DFT results

r2SCAN+rVV10 with HSE06 band edges predicts that Se vacancy in antifluorite Na2Se in Fm-3m (remark: further charges may be stable) has an emission linewidth at room temperature for electron capture by the +2 charge state of 0.45 eV.